First-principles data

Formula  Symmetry  Case  Functional  Result
B2 YZn  No. 221  (001) biaxial strain, ε = -2%  SevenNet-0 (machine-learned potential)  energy relative to the unstrained cell 5.025 meV/atom; mean in-plane stress, positive in tension -1.793 GPa
CdMg₄O₅  No. 119  (001) biaxial strain, ε = -1.6%  PET-OMat-S (machine-learned potential)  energy relative to the unstrained cell 2.188 meV/atom; mean in-plane stress, positive in tension -1.747 GPa
MgTe₂Zn  No. 115  (001) biaxial strain, ε = +0.5%  PET-OMAD-S (machine-learned potential)  energy relative to the unstrained cell 0.216 meV/atom; mean in-plane stress, positive in tension 0.224 GPa
Co₂Ge₄NiPd  No. 6  uniaxially strained by -1% along [010]  PET-OMat-S (machine-learned potential)  energy relative to the unstrained cell 0.220 meV/atom; uniaxial stress, positive in tension -0.500 GPa
O3-NaCoO2  R-3m  +1% biaxial strain in the (0001) plane  LDA  energy relative to the unstrained cell 2.232 meV/atom; mean in-plane stress, positive in tension 3.975 GPa
zinc-blende BeSe  No. 216  sheared by +3% between the [110] and [001] axes  GGA-PBE  energy relative to the unstrained cell 3.232 meV/atom; shear stress 1.991 GPa
Ag₁₂SbSn₃  No. 25  uniaxial strain ∥ [100]: -4.5%, transverse dimensions constant  MACE-MPA-0 (machine-learned potential)  energy relative to the unstrained cell 12.43 meV/atom; uniaxial stress, positive in tension -4.975 GPa
CLi  No. 71  (001) biaxial strain, ε = -0.8%  LDA  energy relative to the unstrained cell 0.958 meV/atom; mean in-plane stress, positive in tension -1.139 GPa
Mg₂O₄Si  No. 227  (001) biaxial strain, ε = +1.6%  rigid-ion Morse (force field)  energy relative to the unstrained cell 4.638 meV/atom; mean in-plane stress, positive in tension 4.639 GPa
pre-perovskite O₃PbTi  -  (110) biaxial strain, ε = -0.75%  MACE-MPA-0 (machine-learned potential)  energy relative to the unstrained cell 0.778 meV/atom; mean in-plane stress, positive in tension -1.081 GPa
CuPt-ordered AsIn₂P  -  uniaxial strain ∥ [0001]: +1%, transverse dimensions constant  PBE+D3(BJ)  energy relative to the unstrained cell 0.925 meV/atom; uniaxial stress, positive in tension 1.079 GPa
beta-CSi  -  (110) biaxial strain, ε = +4.5%  PET-OMat-S (machine-learned potential)  energy relative to the unstrained cell 65.00 meV/atom; mean in-plane stress, positive in tension 20.31 GPa
rock-salt MgS  No. 225  uniaxially strained by +3% along [001]  SevenNet-0 (machine-learned potential)  energy relative to the unstrained cell 2.924 meV/atom; uniaxial stress, positive in tension 1.672 GPa
cubic CeO₂  -  uniaxially strained by +2% along [111]  GGA-PBEsol  energy relative to the unstrained cell 2.379 meV/atom; uniaxial stress, positive in tension 3.090 GPa
Be₂C  No. 225  (001) biaxial strain, ε = -3%  GGA-PBEsol  energy relative to the unstrained cell 23.83 meV/atom; mean in-plane stress, positive in tension -20.05 GPa
Mg₃O₄Zn  No. 166  uniaxial strain ∥ [112̄0]: +1%, transverse dimensions constant  r²SCAN  energy relative to the unstrained cell 0.990 meV/atom; uniaxial stress, positive in tension 3.324 GPa
Ir2PtPdSi4  Pm  -2.4% biaxial strain in the (001) plane  PET-MAD-S 1.6 (machine-learned potential)  energy relative to the unstrained cell 18.41 meV/atom; mean in-plane stress, positive in tension -8.762 GPa
ε-NTi₂  -  (001) biaxial strain, ε = +1.2%  MACE-MPA-0 (machine-learned potential)  energy relative to the unstrained cell 4.047 meV/atom; mean in-plane stress, positive in tension 4.273 GPa
InNaO₂  No. 166  (0001) biaxial strain, ε = +3.6%  SevenNet-l3i5 (machine-learned potential)  energy relative to the unstrained cell 24.35 meV/atom; mean in-plane stress, positive in tension 7.946 GPa
zinc-blende SeZn  No. 216  uniaxially strained by -1.6% along [001]  Stillinger-Weber (force field)  energy relative to the unstrained cell 1.103 meV/atom; uniaxial stress, positive in tension -0.963 GPa
diamond-cubic Ge  -  (001) biaxial strain, ε = -1.5%  LAK  energy relative to the unstrained cell 4.628 meV/atom; mean in-plane stress, positive in tension -2.075 GPa
GeMgN₂  No. 156  (0001) biaxial strain, ε = +0.5%  GGA-PBE  energy relative to the unstrained cell 0.414 meV/atom; mean in-plane stress, positive in tension 1.446 GPa
AlInN₂  No. 160  (0001) biaxial strain, ε = +0.8%  PET-OMAD-S (machine-learned potential)  energy relative to the unstrained cell 1.640 meV/atom; mean in-plane stress, positive in tension 2.501 GPa
graphite (C)  No. 194  (0001) biaxial strain, ε = -0.5%  GFN1-xTB (tight binding)  energy relative to the unstrained cell 2.033 meV/atom; mean in-plane stress, positive in tension -7.719 GPa